Compound  Symmetry  Theory  Result  measured
La3SbO7  #63  DFT-r2SCAN  electric field gradient V_zz at Sb 13.3 ×10²¹ V/m²; η of the EFG at Sb 0.29; absolute value of eQV_zz/h at the antimony nucleus 175 MHz; highest zero-field quadrupole resonance frequency of the Sb nuclei 51.5 MHz  -
fcc Rh  -  HSE06+D3  bulk modulus B_0 329 GPa  bulk modulus 270.4 GPa (298 K, isothermal)
AuSb2As  #25  DFT-r2SCAN  avg. Bader charge (Au) -0.54 e; avg. Bader charge (Sb) 0.51 e; avg. Bader charge (As) -0.48 e  -
KFePt2O6  #162  r2SCAN+U  mass per unit volume 6.11 g/cc; formation energy with respect to competing phases 0 meV atom⁻¹  -